formula, symmetry, method, remark, result
Fe4Co6AlGa, #139, PBEsol, another spin order may be lower, magnetic moment 19.45 μB per formula unit
In2Pb2As, P-4m2, r²SCAN+rVV10, -, total spin moment 0.00 μB per formula unit
FeCo5, #189, optB88-vdW, -, net magnetic moment 10.01 μB/formula unit
wurtzite BAs, -, r²SCAN, -, net magnetic moment 0.00 μB per formula unit
Y3ScO6, #206, r²SCAN, -, total magnetic moment 0.00 μB per formula unit
ThPb, P-6m2, r²SCAN, -, magnetic moment 0.00 μB/formula unit
BiCuO3, #161, r²SCAN+U, -, total magnetic moment per formula unit 0.00 μB
Zr2MoCo2, #71, r²SCAN, -, net moment per formula unit 0.00 μB
V2SSe2Te, #156, r²SCAN, another spin order may be lower, net magnetic moment 1.94 μB per formula unit
Rb2KFeF6, P21/c, PBEsol, -, magnetic moment per formula unit 0.00 μB
Mg2RhGe2, #12, r²SCAN, -, net magnetic moment 0.00 μB/formula unit
PrAl2Si2, P-3m1, r²SCAN, 4f moments left out, magnetic moment 0.00 μB/formula unit
fluorite UO2, -, vdW-DF2, in its own antiferromagnetic order, magnetic moment 0.00 μB/formula unit
Sc5MgOs4, #83, r²SCAN, -, net magnetic moment 0.00 μB per formula unit
Tl7Mn2F11, #25, r²SCAN+U, -, magnetic moment 0.00 μB per formula unit
CsCu2Si, #166, r²SCAN, -, net magnetic moment 0.00 μB per formula unit